DFT results

Zn2P2O7 (P-1) by r2SCAN => stiffness matrix element C44 66.6 GPa, stiffness matrix element C55 52.7 GPa, stiffness matrix element C66 81.0 GPa, stiffness matrix element C14 -3.6 GPa, stiffness matrix element C15 30.8 GPa, stiffness matrix element C16 14.1 GPa
LiEu2Si3 (C2/m) by r2SCAN => Eu 5d partial density of states at the Fermi level per eV per Eu atom 0.38, Eu 4f partial density of states at the Fermi level per eV per Eu atom 0.88, Si 3p partial density of states at the Fermi level per eV per Si atom 0.20
antiperovskite AlLu3C (Pm-3m) by LDA => cell volume per atom 20 Å³ per atom
HfPt2Se6 (C2/m) by rev-vdW-DF2 => cell volume per atom 23 Å³ per atom